DFT results

| compound | method | interface energy [J/m²] |
|---|---|---|
| Ir/4H-SiC(0001) interface | r2SCAN | 0.16 |